trigonal BaMgCu<sub>2</sub>P<sub>2</sub> (P-3m1) / HSE03 / calculated band gap 0.00 eV
hafnon (hafnium silicate), complex of a substitutional La impurity at the Hf site and a substitutional Al impurity at the Si site / HSE06 hybrid DFT (remark: Al_Si–La_Hf can rearrange into a lower defect) / net spin moment (charge -1) 1 μB
tetragonal SrPt<sub>2</sub>CuGa (I-4m2) / r2SCAN meta-GGA / states at the Fermi level per eV per atom of its element (Sr 4d) 0.33 / states at the Fermi level per eV per atom of its element (Pt 5d) 0.30 / states at the Fermi level per eV per atom of its element (Cu 3d) 0.13 / states at the Fermi level per eV per atom of its element (Ga 4s) 0.077 / states at the Fermi level per eV per atom of its element (Ga 4p) 0.48
orthorhombic Ba<sub>2</sub>In<sub>2</sub>Bi<sub>3</sub> (Cmcm) / r2SCAN meta-GGA / calculated band gap 0.00 eV
orthorhombic LaPd<sub>4</sub>Au (Cmmm) / r2SCAN meta-GGA / elastic constant (C44) 36.8 GPa / elastic constant (C55) 48.5 GPa / elastic constant (C66) 43.6 GPa
orthorhombic Ta<sub>3</sub>CoPd<sub>2</sub>Ge<sub>3</sub> (Amm2) / MACE-MPA-0 (machine-learned potential) / formation energy -0.35 eV per atom
cubic ordered Ga<sub>0.75</sub>Al<sub>0.25</sub>Sb (P-43m), Ga 2p core level, reference: gallium, in space group 64 / r2SCAN meta-GGA / binding energy from the valence band top 1116.75 eV / binding energy shift 0.35 eV / initial state part of the shift -0.06 eV / screening part of the shift 0.40 eV
monoclinic RaMn(PO<sub>4</sub>)<sub>2</sub> (C2/m) / r²SCAN+U / electron density of states mass 14 m_e / effective density of conduction states at 300 K 1.3e+21 per cm³ / distance to the next conduction band of its spin 0.15 eV / hole mass 2.8 m_e / hole density of states mass 3.7 m_e / effective density of valence states at 300 K 1.8e+20 per cm³
monoclinic KCuPdSe<sub>5</sub> (P2<sub>1</sub>/m) / r2SCAN meta-GGA / electron effective mass 1.70 electron masses
monoclinic potassium tetrafluoroaluminate (KAlF<sub>4</sub>) (P2<sub>1</sub>/m), (100) facet / r²SCAN+rVV10 (remark: about 1.2 eV more on a face of like energy) / surface semilocal electron affinity -0.94 eV / surface semilocal ionisation energy 7.05 eV
Ba2YbOsO6 (Fm-3m) / r2SCAN meta-GGA / calculated band gap 0.07 eV
rhombohedral Co<sub>3</sub>Ni (R-3m) / r2SCAN meta-GGA / unscreened plasma energy of free electrons 7.22 eV / least unscreened plasma energy over polarisations 6.66 eV / lowest plasmon 12.00 eV / plasmonic quality −ε1/ε2 at 633 nm 0.56 / sunlight absorbed by an opaque piece 28 % / daylight through a 10 nm film 21 %
orthorhombic cadmium diarsenide (CdAs<sub>2</sub>) (Pna2<sub>1</sub>), (100) facet, thickness t = 10.3 Å / mBEEF (remark: doubtful: it includes the strain energy of another functional's geometry) / surface energy 0.29 J/m²
hexagonal Sc<sub>2</sub>SnC (P6<sub>3</sub>/mmc) / r2SCAN meta-GGA / width of hyperbolic range 0.46 eV / mean interband ε2 from 800 to 2500 nm 12
hexagonal LiCuGe (P-6m2) / r²SCAN, harmonic / lowest optical phonon at Γ (negative if imaginary) by r2SCAN 87 cm⁻¹ / highest phonon at Γ without the LO shift by r2SCAN 329 cm⁻¹ / lowest phonon among the waves that double the cell (negative if imaginary) by r2SCAN 50 cm⁻¹ / most imaginary phonon (negative, or 0 if there is none) by r2SCAN 0 cm⁻¹ / top of the phonon spectrum by r2SCAN 387 cm⁻¹ / mean phonon frequency by r2SCAN 197 cm⁻¹
BaLaCuTeS2 (Cmcm) / r²SCAN+rVV10 / hole mass (along a) 0.30 m_e / hole mass (along c) 1.6 m_e / hole mass (along b) 17 m_e
monoclinic ordered Ge<sub>0.8</sub>Si<sub>0.2</sub>C (Cm) / r2SCAN meta-GGA / shortest distance from Ge to its first shell of neighbours 1.964 Å / longest distance from Ge to its first shell of neighbours 2.024 Å
tetragonal PrMg<sub>4</sub>Pd<sub>2</sub> (P4<sub>2</sub>/mnm) / r2SCAN meta-GGA / density 5.08 g/cm³ / energy above competing phases 17 meV/atom / states at Fermi level 0.51 per eV per atom
monoclinic BaZrSiO<sub>5</sub> (C2/c) / OFR2 (remark: doubtful) / hole mass (harmonic mean over directions) 1.676 m_e
orthorhombic Sr<sub>2</sub>ZnO<sub>3</sub> (Immm) / rigid-ion Morse (force field) / volume 15.0 Å³ per atom
triclinic Ag<sub>3</sub>(AsF<sub>6</sub>)F<sub>6</sub> (P-1) / r²SCAN shifted to the HSE06 gap / onset of direct absorption at 10 per μm 1.70 eV / efficiency of an ideal solar cell 0.5 μm thick by direct absorption 26.9 %
triclinic BaAg<sub>2</sub>SiSeS<sub>3</sub> (P1), electrons / HSE06 with spin–orbit coupling / Seebeck coefficient at 600 K (doping 1e+18 per cm³) -422 μV/K / Seebeck coefficient at 600 K (doping 1e+19 per cm³) -232 μV/K / Seebeck coefficient at 600 K (doping 1e+20 per cm³) -94 μV/K
MnSc2TeO8 (Cmmm) / HSE06 hybrid DFT / electronic permittivity 4.81 / refractive index 2.19 / birefringence 0.397 / reflectance below the gap 0.140 / electronic polarisability 18.0 Å³ per formula unit
BaSr2Sn3O9 (C2) / r2SCAN meta-GGA / electron mass (at 5° from [10−1]) 0.28 m_e / electron mass (across that direction) 0.32 m_e
Eu(H2SO4)2(HSO4)2 (P-1) / r²SCAN+rVV10 / electron effective mass 0.58 electron masses
tetragonal UGeSe (I4/mmm) / r2SCAN meta-GGA / largest spin moment within a sphere 2.20 μB; vs measured: ordered moment 0.3 μB (UGeTe type, for U)
hexagonal Nd(BF<sub>4</sub>)<sub>3</sub> (P6<sub>3</sub>/m) / r²SCAN shifted to the HSE06 gap (remark: 4f levels left out) / onset of direct absorption at 1 per μm 10.30 eV / calculated onset above band gap 0.08 eV / onset of direct absorption at 10 per μm 10.41 eV / direct absorption at 589 nm 0.00 per μm / efficiency of an ideal solar cell 0.5 μm thick by direct absorption 0.0 %
orthorhombic La<sub>2</sub>Ag<sub>3</sub>AuSi<sub>4</sub> (C222), at 3 gigapascals / r2SCAN meta-GGA / lattice constant a 6.062 Å / lattice constant b 10.47 Å / lattice constant c 6.039 Å / density 7.893 g/cm³ / mean distance to the nearest neighbour 2.609 Å / shortest distance from Au to its first shell of neighbours 2.574 Å
triclinic WSb<sub>2</sub>O<sub>6</sub> (P-1), 121Sb Mössbauer spectrum / r2SCAN meta-GGA / mean isomer shift against InSb -4.71 mm/s
rhombohedral RbNa<sub>2</sub>Ag<sub>3</sub>Sb<sub>2</sub> (R-3m) / r²SCAN+rVV10 / electron mass (in the ab plane) 0.17 m_e / electron mass (along c) 2.9 m_e
orthorhombic SrCuSe<sub>2</sub> (Cmcm), under biaxial strain of +2.4% in the (001) plane, other dimensions fixed / AM05 / density of states within about 0.2 eV of the Fermi level 0.147 states/eV per atom
wurtzite BeO (P63mc), vacancy of Be next to a vacancy of O / HSE06 hybrid DFT (remark: v_Be–v_O(-4) is lower with its parts further apart; v_Be–v_O(-4) may not be converged) / net spin moment (charge -4) 0 μB